DFT results

Pb₆S₅ (C2/m) by PBEsol -> Debye temperature derived from elastic moduli 172.9 K
CsScS₂ (R-3m) by PBEsol -> Debye temperature derived from elastic moduli 316.1 K
Ir₃In (I4/mmm) by PBEsol -> Debye temperature derived from elastic moduli 347.7 K
Zn₂HgS₃ (P1) by PET-MAD-S 1.6+D3(BJ) (machine-learned potential) -> Debye temperature derived from elastic moduli 272.3 K